Computed values

Q: What does r2SCAN give for Na6ZnGe2 (space group C2/m)?
A: The convex hull distance ΔE_hull is 0.0 meV per atom, the cohesive energy is 1.90 eV/atom, the DOS at E_F is 0.013 per eV per atom, the γ_band is 0.27 mJ/(mol K²) and the ρ_calc is 2.60 g/cm³.

Task: estimate the r2SCAN result for tetragonal Zn4Cu2Ca (space group I4/mmm, no. 139).
Answer: convex hull distance ΔE_hull 48 meV per atom, cohesive energy 2.44 eV/atom, DOS at E_F 0.31 per eV per atom, γ_band 5.11 mJ/(mol K²) and ρ_calc 6.69 g/cm³